DFT results

Crystal; Space group; Method; Sc-site V_zz [×10²¹ V/m²]; EFG asymmetry parameter η at the Sc site; Magnitude of e²qQ/h at the Sc site [MHz]; Highest zero-field quadrupole resonance frequency of the Sc nuclei [MHz]; Zr-site V_zz [×10²¹ V/m²]; EFG asymmetry parameter η at the Zr site
Sc3Zr2Bi3; P63/mcm; DFT (r2SCAN); -1.94; 0.22; 10.3; 2.20; -1.45; 0.00